First-principles data

r2SCAN gives Cu4S4Ti (I-42m) an average energy of the polar longitudinal-optic modes of 43 meV.
r2SCAN+rVV10 and r2SCAN predicts that HfS6Zr2 (C2/m) has an average energy of the polar longitudinal-optic modes of 38 meV.
r2SCAN gives GeO6Sc2Zn (R3) an average energy of the polar longitudinal-optic modes of 76 meV.
r2SCAN+rVV10 and r2SCAN predicts that BaCaP2Zn (Cmc21) has an average energy of the polar longitudinal-optic modes of 33 meV.
r2SCAN+rVV10 and r2SCAN gives KS2Y (R-3m) an average energy of the polar longitudinal-optic modes of 38 meV.
r2SCAN+rVV10 and r2SCAN predicts that CuInSe4Si (I-4) has an average energy of the polar longitudinal-optic modes of 25 meV.
r2SCAN predicts that FSTb (P4/nmm) has an average energy of the polar longitudinal-optic modes of 43 meV.
r2SCAN predicts that pyrochlore-type In2O7Pd2 has an average energy of the polar longitudinal-optic modes of 40 meV.